{"formula": "LiBa₂ReN₄", "sg": "#11", "case": "electrons as charge carriers", "xc": "r2SCAN + spin-orbit coupling", "Seebeck coefficient (1e+18 cm⁻³ doping, 600 K) [μV/K]": -572, "Seebeck coefficient (1e+19 cm⁻³ doping, 600 K) [μV/K]": -374, "Seebeck coefficient (1e+20 cm⁻³ doping, 600 K) [μV/K]": -186, "Seebeck coefficient (1e+21 cm⁻³ doping, 600 K) [μV/K]": -48}
{"formula": "Y₃Ru₂Pd", "sg": "#123", "xc": "r²SCAN", "Bader volume averaged over Y sites [Å3]": 14.7, "Bader volume averaged over Ru sites [Å3]": 25.5, "Bader volume averaged over Pd sites [Å3]": 25.5}